HgMn3 (P-4m2, #115); r²SCAN; density 9.14 g/cm³; energy above competing phases 68 meV/atom; cohesive energy 2.47 eV/atom; states at Fermi level 0.49 per eV per atom
CaMgIrSn (Cmc21); r²SCAN; states at Fermi level with spin-orbit coupling 0.40 per eV per atom